Calculated properties

Q: What does DFT-PBEsol give for 3C-silver?
A: The conventional cell volume (4 atoms) is 66.56 Å³.

Q: What does DFT-r2SCAN give for GdHf16V(CN2)9N18 (space group Cm, #8)?
A: The conventional cell volume is 1567 Å³ and the number of atoms in the cell is 126.

Task: estimate the r2SCAN+D3(BJ) result for InGa3AsSb3 (space group Pm, #6).
Answer: conventional cell volume 227.1 Å³, number of formula units Z 1 and volume per atom 28.39 Å³

Task: estimate the r2SCAN+rVV10 result for LiLuTe2 (space group P-3m1, #164).
Answer: unit cell volume 108.7 Å³ and number of formula units Z 1

Task: estimate the DFT-r2SCAN result for Ga6PAs5 (space group C2, #5).
Answer: volume of the unit cell (Z = 2) 535.3 Å³ and volume per atom 22.30 Å³

Q: What does DFT-HSE06 give for KV2S2O (space group P4/mmm, #123)?
A: The unit-cell volume is 110.0 Å³ and the number of formula units Z is 1.

Task: estimate the MACE-MPA-0 (machine-learned potential) result for Sc3AlN4 (space group Pmmm).
Answer: conventional cell volume 86.53 Å³ and number of formula units Z 1

Q: What does PET-MAD-S 1.6+D3(BJ) (machine-learned potential) give for Au3NbTe4 (space group P-43m, #215)?
A: The unit-cell volume (Z = 1) is 235.8 Å³ and the volume per atom is 29.47 Å³.

Q: What does DFT-HSE06 give for LiOH (space group P4/nmm)?
A: The cell volume (6 atoms) is 56.88 Å³.

Task: estimate the DFT-PBEsol result for Cu2PtNiAl4 (space group P4/mmm, #123).
Answer: conventional cell volume (Z = 1) 103.6 Å³

Task: estimate the DFT-r2SCAN result for Hf3TiN2 (space group Pm).
Answer: volume of the conventional unit cell (6 atoms) 87.48 Å³

Q: What does DFT-r2SCAN give for LaAu (space group Pnma, #62)?
A: The unit cell volume (Z = 4) is 220.9 Å³.

Task: estimate the vdW-DF-C09 result for Ruddlesden-Popper Sr2SnO4 (space group I4/mmm).
Answer: cell volume (14 atoms) 211.2 Å³

Task: estimate the DFT-HSE06 result for Sn2Te (space group P6_3/mmc, #194).
Answer: unit cell volume (Z = 2) 178.2 Å³

Q: What does DFT-r2SCAN give for Ba2SrTa2O5N2 (space group I4/mmm, #139)?
A: The volume of the conventional unit cell (24 atoms) is 362.9 Å³.

Q: What does DFT-PBE give for CaF2-type cobalt disilicide?
A: The volume of the unit cell (Z = 4) is 154.0 Å³.

Q: What does DFT-PBEsol give for Mg2AsI (space group R3m, #160)?
A: The conventional cell volume (hexagonal axes) is 310.3 Å³, the number of formula units Z is 3 and the volume per atom is 25.86 Å³.

Q: What does r2SCAN+rVV10 give for KIn2Ga2 (space group I4/mmm, #139)?
A: The unit cell volume (10 atoms) is 247.9 Å³.

Q: What does DFT-PBEsol give for Sc3Se2S2 (space group C2/m)?
A: The volume of the unit cell (14 atoms) is 284.9 Å³.

Q: What does DFT-PBEsol give for Ga2GeO5 (space group Cmcm, #63)?
A: The conventional cell volume (32 atoms) is 346.1 Å³.

Q: What does DFT-r2SCAN give for RbCdHfF7 (space group Cmcm)?
A: The cell volume (Z = 4) is 640.4 Å³.

Q: What does DFT-r2SCAN give for TiTaNbSi6 (space group P2)?
A: The unit-cell volume (9 atoms) is 128.9 Å³.

Task: estimate the PET-OMAD-S (machine-learned potential) result for Ba2ScVN4 (space group P4mm, #99).
Answer: unit-cell volume (8 atoms) 126.9 Å³

Task: estimate the SevenNet-0 (machine-learned potential) result for BaCuBiAs (space group P4/nmm, #129).
Answer: conventional cell volume 226.5 Å³ and number of formula units Z 2